Computed values

Crystal  Space group  Functional  Plasma frequency [eV]  Rms Fermi velocity [×10⁵ m/s]  Resistivity times mean free path [×10⁻¹⁶ Ω m²]  Lowest plasma frequency [eV]  Highest plasma frequency [eV]  Resistivity times mean free path along best axis [×10⁻¹⁶ Ω m²]
KNp2S4  P2/m, No. 10  r2SCAN+rVV10  0.86  2.04  145  0.05  1.32  69.1